Crystal, Symmetry, System, Functional, Result
hexagonal Zr4BiAs2P, "P-6m2, no. 187", -, DFT (r2SCAN), compression modulus 119 GPa
monoclinic VSbO2Br, "P21/m, no. 11", -, hybrid DFT (HSE06), calculated minimum direct energy gap 3.01 eV; calculated band-gap energy (incl. SOC) 2.97 eV
hexagonal TiSiC2, "P63mc, no. 186", -, MACE-MPA-0 (machine-learned potential), formation enthalpy -0.12 eV per atom
monoclinic PdAuTeO6, "C2/c, no. 15", calculated at 600 K, DFT (r2SCAN), median mean free path Λ of thermal energy carriers 22 nm; median v_g (heat carriers) 2.4 km s⁻¹; median τ_ph (heat carriers) 10 ps
triclinic TcSCl3, "P1, no. 1", -, r2SCAN+rVV10, cohesive energy (E_coh) 3.56 eV per atom; density ρ 3.15 g/cc
tetragonal Al2Se5, "I4/m, no. 87", -, AM05, average volume per atom 24.4 Å³ per atom
monoclinic C10H10O4, "P21/c, no. 14", -, r2SCAN+rVV10 shifted to the HSE06 gap, RI (long-wavelength limit) 1.66; high-frequency dielectric constant ε_∞ 2.75; real part of the complex refractive index at 589 nm 1.69; static electronic birefringence 0.150; optical birefringence at 589 nm 0.165; Abbe's number 34
In2Si2O7, C2/m, +1% uniaxial strain along [001], MACE-MPA-0 (machine-learned potential), strain energy per atom 0.490 meV per atom; σ_uniaxial (tensile > 0) 1.277 GPa